Q: What does HSE06 give for Al5N2PSbAs (Cm)?
A: The volume of the unit cell is 330.7 Å³ and the number of formula units Z is 2.

Q: What does r²SCAN give for In4AsSb3 (R3m)?
A: The volume of the unit cell (hexagonal axes) is 804.5 Å³ and the number of atoms in the cell is 24.

Q: What does r²SCAN give for ScPdCuGe2 (I-4m2)?
A: The volume of the unit cell is 164.1 Å³, the number of formula units Z is 2 and the volume per atom is 16.41 Å³.

Task: estimate the r2SCAN+U result for CoSi2O5 (P21).
Answer: volume of the unit cell 432.0 Å³ and number of formula units Z 4

Q: What does HSE06+D3(BJ) give for BiTaS4 (P2/m)?
A: The volume of the unit cell (Z = 1) is 131.9 Å³.

Task: estimate the BLYP result for spinel cadmium indate (Fd-3m).
Answer: volume of the unit cell (Z = 8) 836.6 Å³

Q: What does PET-MAD-S 1.6 (machine-learned potential) give for Al3As2P (P3m1)?
A: The volume of the unit cell is 132.6 Å³ and the number of atoms in the cell is 6.

Task: estimate the rev-vdW-DF2 result for Sr4Te3 (R-3m).
Answer: volume of the unit cell (hexagonal axes, Z = 3) 846.5 Å³ and volume per atom 40.31 Å³

Q: What does r²SCAN give for Sc8MgNi2 (C2/m)?
A: The volume of the unit cell (22 atoms) is 482.5 Å³ and the volume per atom is 21.93 Å³.

Q: What does r²SCAN give for Sr3CaS4 (Pm-3m)?
A: The volume of the unit cell is 212.4 Å³ and the number of formula units Z is 1.

Task: estimate the MACE-MPA-0 (machine-learned potential) result for Co4Ni3 (I4/mmm).
Answer: volume of the unit cell (Z = 2) 153.1 Å³

Task: estimate the MACE-MPA-0 (a learned potential that was trained on PBE), at its own relaxed structure and not DFT's result for NbAu2 (P6/mmm).
Answer: volume of the unit cell 52.50 Å³ and number of formula units Z 1

Q: What does r2SCAN+rVV10 give for VMoSe2Te2 (P-6m2)?
A: The volume of the unit cell is 139.2 Å³, the number of formula units Z is 1 and the volume per atom is 23.20 Å³.

Q: What does r²SCAN give for Gd3HgB (Pm-3m)?
A: The volume of the unit cell is 130.1 Å³ and the number of formula units Z is 1.

Task: estimate the HSE06 result for lanthanum tungsten nitride (Pmc21).
Answer: volume of the unit cell 129.4 Å³, number of atoms in the cell 10 and volume per atom 12.94 Å³

Q: What does PET-OMAD-S (machine-learned potential) give for TiNb3W2Al2 (I4mm)?
A: The volume of the unit cell is 261.7 Å³ and the number of formula units Z is 2.

Q: What does r2SCAN+rVV10 give for AuPd2SnBi (P3m1)?
A: The volume of the unit cell is 113.5 Å³, the number of formula units Z is 1 and the volume per atom is 22.69 Å³.

Task: estimate the PET-OMat-S (machine-learned potential) result for niobium diarsenide (C2/m).
Answer: volume of the unit cell 223.0 Å³ and number of atoms in the cell 12

Q: What does PBEsol give for LuBiCl6 (C2)?
A: The volume of the unit cell is 519.2 Å³ and the number of atoms in the cell is 16.

Q: What does PBEsol give for Pb4SSe2Te (P2/m)?
A: The volume of the unit cell is 232.2 Å³ and the number of atoms in the cell is 8.

Task: estimate the PBEsol result for silver indium telluride (R3m).
Answer: volume of the unit cell (hexagonal axes, Z = 3) 316.5 Å³

Task: estimate the SevenNet-0 (machine-learned potential) result for ScAl2N3 (I-4m2).
Answer: volume of the unit cell 142.5 Å³ and number of formula units Z 2

Task: estimate the r²SCAN result for LiMgIn (Pnma).
Answer: volume of the unit cell 247.1 Å³ and number of atoms in the cell 12

Task: estimate the LDA result for chalcopyrite CuInSe2 (I-42d).
Answer: volume of the unit cell (16 atoms) 378.2 Å³